Simulation summary

With r²SCAN, we obtain for AgGaOS in P21/c a spontaneous electric polarisation (Ps) of 0.0 μC cm⁻².
Calculations on BiWSbO6 in C2 with r²SCAN yield a spontaneous electric polarisation (Ps) of 111 μC cm⁻², a barrier height for polarisation switching, upper bound of 41.9 meV atom⁻¹, a polar double-well depth (upper bound) of 31.0 meV atom⁻¹, an upper bound on the theoretical polarization switching field of 15.0 MV/cm and an energy difference ΔE (non-polar reference minus polar structure) of 31.0 meV atom⁻¹.
Calculations on Pb3Zr2TiO9 in Cm with r²SCAN yield a spontaneous electric polarisation (Ps) of 78.8 μC cm⁻², a barrier height for polarisation switching, upper bound of 31.7 meV atom⁻¹, a polar double-well depth (upper bound) of 31.7 meV atom⁻¹, an upper bound on the theoretical polarization switching field of 7.1 MV/cm and an energy difference ΔE (non-polar reference minus polar structure) of 31.7 meV atom⁻¹.
Calculations on MgCd2Se2S in Cmc21 with r²SCAN+rVV10 yield a spontaneous electric polarisation (Ps) of 51.3 μC cm⁻², a barrier height for polarisation switching, upper bound of 81.8 meV atom⁻¹, a polar double-well depth (upper bound) of 81.8 meV atom⁻¹, an upper bound on the theoretical polarization switching field of 25.1 MV/cm and an energy difference ΔE (non-polar reference minus polar structure) of 81.8 meV atom⁻¹.
Calculations on Rb2TeSe2 in Cmc21 with r²SCAN+rVV10 yield a spontaneous electric polarisation (Ps) of 34.5 μC cm⁻², a barrier height for polarisation switching, upper bound of 33.7 meV atom⁻¹, a polar double-well depth (upper bound) of 33.7 meV atom⁻¹, an upper bound on the theoretical polarization switching field of 8.2 MV/cm and an energy difference ΔE (non-polar reference minus polar structure) of 33.7 meV atom⁻¹.